First-principles data

hexagonal GdNiZn (P6̄2m); r²SCAN; resistivity times mean free path along worst axis: 24.4 ×10⁻¹⁶ Ω m²
WMn2Ge (P4/mmm), +2.25% biaxial strain in the (001) plane; r²SCAN-L; volume: 13.1 Å³ per atom
Sr2SiO4 (Pnma); r²SCAN+U, at the ground state's structure; estimated depth of Ce³⁺'s 5d level below the conduction band: 1.06 eV
cubic BeS(110) on a rock-salt TbN(100) substrate, lattice match 2; r²SCAN+rVV10 with HSE06 band edges (remark: 4f levels left out); valence offset (film less substrate): -1.18 eV; conduction offset (film less substrate): 2.17 eV
cubic ordered Cd₀.₁₂₅Zn₀.₈₇₅Se (F4̄3m), conduction electrons; r²SCAN+SOC; Seebeck coefficient at 300 K (doping 1e+18 per cm³): -229 μV/K; Seebeck coefficient at 300 K (doping 1e+19 per cm³): -80 μV/K; Seebeck coefficient at 300 K (doping 1e+20 per cm³): -22 μV/K
orthorhombic ScZr₆Zn (Amm2); r²SCAN; absorption of a small sphere in water (400 to 700 nm): 13 μm²/μm³; absorption of a small sphere in water (700 to 1350 nm): 4.3 μm²/μm³
(100)-oriented orthorhombic Ru₃Ir surface (Imm2), 4.1 Å film; r²SCAN; work function: 4.59 eV
(010)-oriented orthorhombic Y₂Pt₃In₅ surface (Cmc2₁); the study of adsorption in HSE06 (starting from r²SCAN's structures) (remark: on one of two sides that nearly tie); adsorption energy of CO by HSE06: -1.215 eV